First-principles data

At the r2SCAN level, Bi<sub>2</sub>Ge<sub>3</sub>O<sub>9</sub> (P6<sub>3</sub>/m) shows a specific heat (300 K) of 0.338 kJ/(kg K).
According to r2SCAN, delafossite AgInO<sub>2</sub> (R-3m) has a specific heat (300 K) of 0.326 kJ/(kg K).
At the r2SCAN+U level, Sr2MnSi2O7 (P-421m) shows a specific heat (300 K) of 0.546 kJ/(kg K).
According to r2SCAN, CMgN<sub>2</sub> (R-3m) has a specific heat (300 K) of 1.01 kJ/(kg K).
According to r2SCAN+rVV10, Ga<sub>4</sub>BiAs<sub>3</sub> (gallium bismuth arsenide) (P-43m) has a specific heat (300 K) of 0.265 kJ/(kg K).
According to r2SCAN, CrFeP (Pnma) has a specific heat (300 K) of 0.460 kJ/(kg K).